First-principles data

[DFT-r2SCAN] Fe₅Pt₄ (I4/mmm, tetragonal): unscreened Drude ħω_p = 5.21 eV, lowest of the three principal unscreened plasma energies = 4.87 eV, localised surface plasmon Q factor (−ε1/ε2) for 633 nm light = 0.07, absorptance averaged over the solar spectrum in the opaque limit = 38 %, visible transmittance T_vis at a film thickness of 10 nm = 17 %, energy width ΔE of the hyperbolic window = 0.00 eV
[DFT-r2SCAN] BaTm₂ZnO₅ (Pnma, orthorhombic): G-modulus = 74.9 GPa, elastic modulus = 192 GPa, Poisson ratio (ν) = 0.28, mass per unit volume = 8.62 g cm⁻³, bulk modulus under hydrostatic loading = 147 GPa, Ranganathan–Ostoja-Starzewski anisotropy index = 0.65
[DFT-r2SCAN] FeNi₂Pt (I4/mmm, tetragonal): volume = 12.2 Å^3/atom
[r²SCAN with HSE06 band edges] Tl₂(IO₃)₃ (P1̄, triclinic), H interstitial (Hᵢ), chemical potential limit: equilibrium with host decomposition phases: formation energy at the VBM for charge state +1 = -0.70 eV, formation energy at the VBM for charge state -1 = 3.55 eV
[DFT-r2SCAN] CeCm₅N₆ (C2/m, monoclinic): g(EF) = 0.24 per eV per atom
[r²SCAN+rVV10 with HSE06 band edges] Ca₂AuSb (Fm3̄m, cubic), Ge on the Sb site (GeSb), growth conditions most conducive to defect formation: formation energy at the VBM for charge state 0 = 0.36 eV, formation energy at the VBM for charge state -1 = 0.36 eV
[DFT-r2SCAN] Ti₃WNi₂ (P4/mmm, tetragonal): g(EF) = 1.06 per eV per atom
[r²SCAN+rVV10] K₂ZrI₂Cl₄ (I4/mmm, tetragonal): electric field gradient Vzz at K = 0.78 ×10²¹ V/m², quadrupole asymmetry parameter for potassium = 0.00, size of the K NMR quadrupolar coupling CQ = 1.14 MHz, highest NQR transition frequency for K = 0.568 MHz, electric field gradient Vzz at Zr = 9.86 ×10²¹ V/m², quadrupole asymmetry parameter for zirconium = 0.00
[r²SCAN+rVV10] ScGeTe4 (Cmc21): stacking period per layer in the parent crystal = 8.11 Å, shortest interlayer contact = 3.78 Å
[DFT-r2SCAN] Pd₈PtSb₂ (Immm, orthorhombic): 4d orbital population per Pd atom (occupied states) = 9.4, Pd 4d-band center vs. EF (occupied states) = -2.89 eV, 5d orbital population per Pt atom (occupied states) = 9.1, Pt 5d-band center vs. EF (occupied states) = -2.54 eV, 5s orbital population per Sb atom (occupied states) = 1.5, Sb 5s-band center vs. EF (occupied states) = -10.47 eV
[DFT-r2SCAN] Mg₅Sn₆ (C2/m, monoclinic): g(EF) = 0.37 per eV per atom
[PBEsol+DMFT] K₂BaMnV₂O₈ (P3̄m1, trigonal), neutral Mn on the vanadium site (Mn_V), supercell size: 28 atoms: largest screened d-shell local moment in the paramagnetic phase = 4.799 Bohr magnetons, maximum equal-time d-shell moment = 4.821 Bohr magnetons
[DFT-r2SCAN] double perovskite LiSm₂OsO₆: volume = 11.8 Å^3/atom
[DFT-r2SCAN] MgCuAgAu (P4/nmm, tetragonal): real part of the dielectric function at 633 nm = -16, imaginary part of the dielectric constant at a wavelength of 633 nm = 4.6
[DFT-r2SCAN] MnPdAs (Pnma, orthorhombic): total magnetic moment per atom = 1.34 μB/atom
[DFT-r2SCAN] RhGeF6 (P-1): magnetic polarization J = 0.12 T
[band alignment in G0W0 (on r²SCAN's bands)] (0001) AlSiTe surface (R3̄m, rhombohedral): IP (G0W0, most stable surface) = 5.34 eV, depth of the G0W0 quasiparticle conduction band edge below the vacuum level = 3.55 eV
[r²SCAN+rVV10] C15H17N3 (P-1): shortest H–N bond length = 1.02 Å, shortest C–H bond length = 1.08 Å, shortest C–N bond length = 1.30 Å, minimum C–C interatomic distance = 1.39 Å, minimum N–N interatomic distance = 1.43 Å
[r²SCAN+rVV10 with HSE06 band edges] Pnma TiB(101) on Fm-3m Mg2Si(111) (remark: this method failed a lab check: a barrier's change between two metals on one substrate): n-SBH = -0.07 eV, p-SBH = 0.61 eV
[r²SCAN+rVV10] Pb₃TiO₅ (P2₁, monoclinic): calculated minimum direct band gap = 3.20 eV
[r²SCAN+rVV10] Ba₂MgPd₂ (R3̄m, rhombohedral): work function W of the 2D sheet = 2.48 eV, monolayer thickness t (top to bottom atomic plane) = 5.12 Å, layer strain upon isolation from the bulk = 0.8 %, stacking period per layer in the parent crystal = 9.87 Å, shortest interlayer contact = 4.63 Å
[DFT-r2SCAN] RbKO2 (Aem2), 1 + 1 superlattice: mass per unit volume = 3.178 g cm⁻³, mean nearest-neighbor separation = 2.131 Å, unit cell dimension a = 6.632 Å, cell length b = 6.908 Å, lattice parameter c = 7.144 Å, mean K–neighbor distance (6 nearest neighbors) = 2.713 Å
[r²SCAN with HSE06 band edges] YCuSe₂ (P2/m, monoclinic), As on the Se site (AsSe), lattice site 2n, (x, y, z) = (0.26, 0.5, 0.17), synthesis conditions where the defect forms most readily (remark: further charges may be stable): formation energy at the VBM for charge state -1 = 2.00 eV
[DFT-r2SCAN] CaMg₃Ag₂ (P6/mmm, hexagonal): g(EF) = 0.41 per eV per atom